1. hafnium cobalt germanide (HfCoGe) in Pnma: DFT-r2SCAN avg. spin mag. moment per Co (own + induced) 0.92 μB
2. silver indium gallium selenide (Ag2InGaSe4) in I-4, selenium vacancy (VSe), growth conditions giving the lowest defect formation energy: r2SCAN+rVV10 with HSE06 band edges (remark: further charges may be stable) defect formation energy with EF halfway between the VBM and CBM 1.63 eV
3. Sr3LaTi2O8 in P1: r2SCAN+U K/G 2.42, vl 6.16 km/s, transverse sound velocity 3.18 km/s, Debye-averaged speed of sound 3.56 km/s, T_Debye 442 K, minimum lattice contribution to the thermal conductivity 1.2 W/m-K
4. magnesium iron boride (MgFe2B4) in Immm: DFT-r2SCAN absorption cross section per unit volume of a small sphere in water from 400 to 700 nm 16 μm²/μm³, absorption cross section per unit volume of a small sphere in water from 700 to 1350 nm 4.2 μm²/μm³
5. intermetallic La3Ni2Cu4 in C2/m: DFT-r2SCAN (remark: metallic, and in good metals electrons carry most of the heat) K/G 6.38, vl 3.59 km/s, transverse sound velocity 1.29 km/s, Debye-averaged speed of sound 1.47 km/s, T_Debye 161 K, minimum lattice contribution to the thermal conductivity 0.47 W/m-K
6. Ag7Te2Br3 in Cmc2_1: DFT-r2SCAN V/N 25.6 A^3/atom
7. cesium indium bromide (CsIn3Br8) in P-3m1: r2SCAN+rVV10 V/N 47.0 A^3/atom
8. Hf2FePd9 in P-3m1: DFT-PBEsol (remark: not the ground state) mixing enthalpy with respect to Pm-3m FePd3 and Pm-3m HfPd3 -5.540 meV/atom, Poisson's ratio (Hill) 0.303, speed of sound (longitudinal, polycrystalline) 5.050 km/s, vt (polycrystal) 2.685 km/s, Debye characteristic temperature from elastic data 361.8 K
9. CaCrO(AsO4) in P2_12_12_1: r2SCAN+U electric field gradient Vzz at Ca -5.50 ×10²¹ V/m², η of the EFG at Ca 0.28, absolute value of the nuclear quadrupole coupling constant of calcium 5.43 MHz, highest NQR transition frequency for Ca 1.15 MHz, electric field gradient Vzz at Cr -11.0 ×10²¹ V/m², η of the EFG at Cr 0.09
10. Sr3SiO5 in P-43m: AM05 orientationally averaged effective hole mass (harmonic average) 1.311 m_e
11. K2SCl4Br2 in I4/mmm: DD-RSH-CAM computed energy gap 3.33 eV
12. LaGa2Br5 in C2/c: DFT-HSE06 computed direct band gap 3.15 eV, computed band gap including spin-orbit coupling 3.12 eV